First-principles data

ScSn in Cmcm by G0W0@r²SCAN -> excited-electron lifetime at 2 eV from one-shot GW 5.4 fs, electron IMFP at 2 eV (G0W0) 1.4 nm, electron IMFP at 5 eV (G0W0) 0.6 nm, G0W0 hole lifetime at 2 eV 5.8 fs, hot-hole inelastic mean free path λh at 2 eV from one-shot GW 2.5 nm
hR24-B3W by G0W0@r²SCAN -> excited-electron lifetime at 2 eV from one-shot GW 13.7 fs, electron IMFP at 2 eV (G0W0) 5.9 nm, electron IMFP at 5 eV (G0W0) 1.6 nm, G0W0 hole lifetime at 2 eV 22.6 fs, hot-hole inelastic mean free path λh at 2 eV from one-shot GW 8.0 nm